Formula & Space group & Case & Theory & Remark & Result \\
\hline
ZnGaInO4 & P2/m & nitrogen-for-oxygen substitution neighboring a silicon-for-gallium substitution, chemically ordered alloy & DFT-HSE06 & shallow levels aren't counted & highest charge state in which the defect is stable 3 e; lower limit of the stable charge-state range 0 e \\
Al7Sr2Mg & P-4m2 & - & DFT (LDA) & - & heat of formation -0.24 eV per atom \\
V2Lu2O7 & P1 & - & r²SCAN+U & - & Lu 5d orbital occupancy per atom 1.2; occupied Lu 5d band center relative to the valence band maximum -5.14 eV; Lu 4f orbital occupancy per atom 14; occupied Lu 4f band center relative to the valence band maximum -3.97 eV; V 3d orbital occupancy per atom 3.0; occupied V 3d band center relative to the valence band maximum -4.30 eV \\
Nb3Ir & Pm-3n & Re substituting for Ir, 1 in 8 & TM & doubtful: it includes the strain energy of another functional's geometry & substitution energy 0.95 eV \\
NbCuO3 & P2 & spin polarisation off & DFT-r2SCAN & - & calculated density 5.00 g/cc; cohesive energy Ec 5.92 eV per atom \\
ScAl3N4 & Cm & - & DFT-r2SCAN & signs depend on the cell's orientation & linear EO (Pockels) coefficient r62 0.30 pm/V; linear EO (Pockels) coefficient r21 0.26 pm/V; linear EO (Pockels) coefficient r13 0.25 pm/V; linear EO (Pockels) coefficient r51 0.23 pm/V \\
CaSr3S4 & Cmmm & - & DFT-PBEsol & - & heat of formation -2.20 eV per atom \\
ferroelectric orthorhombic HfO2(100)/hexagonal ZnO(10-10) interface & - & - & r²SCAN+rVV10 & - & work of separation (WoS) 1.85 J/m2; shortest film–substrate distance 1.96 angstrom; interface dipole 0.555 eV \\